Calculated properties

With r2SCAN, we obtain for orthorhombic AlP3Si (space group No. 62) (anion: P) a reaction energy for hydrolysis to PH3 of -1.88 eV per H₂O.